Computed values

[r²SCAN] half-Heusler LiInSn (F-43m): density ρ = 5.28 g/cm^3, energy relative to competing phases = 36 meV per atom, E_coh = 2.68 eV/atom, density of states at the Fermi level = 0.04 per eV per atom
[r²SCAN] ScVFeSi2 (C2/m), no spin: density ρ = 4.86 g/cm^3, E_coh = 5.00 eV/atom, density of states at the Fermi level = 0.629 per eV per atom
[r²SCAN] CaNi4B (P6/mmm): density ρ = 6.48 g/cm^3, energy relative to competing phases = -10 meV per atom, E_coh = 4.76 eV/atom, density of states at the Fermi level = 0.52 per eV per atom
[r2SCAN+rVV10] NiPd2S6 (P21/c): density ρ = 4.66 g/cm^3, energy relative to competing phases = 51 meV per atom, E_coh = 3.92 eV/atom
[r²SCAN] CaZn2Ge2 (I4/mmm): density ρ = 5.47 g/cm^3, energy relative to competing phases = 23 meV per atom, E_coh = 2.93 eV/atom, density of states at the Fermi level = 0.21 per eV per atom
[r²SCAN] α-cesium monoantimonide: density ρ = 4.38 g/cm^3, energy relative to competing phases = -39 meV per atom, E_coh = 2.23 eV/atom [experiment: density 4.58 g/cm³ (X-ray)]
[r²SCAN] Ni9Sn (Cmmm): density ρ = 9.45 g/cm^3, energy relative to competing phases = 38 meV per atom, E_coh = 4.53 eV/atom, density of states at the Fermi level = 1.02 per eV per atom
[r2SCAN+rVV10] Au2HfCl4F2 (Fmmm): density ρ = 5.79 g/cm^3, energy relative to competing phases = 67 meV per atom, E_coh = 4.19 eV/atom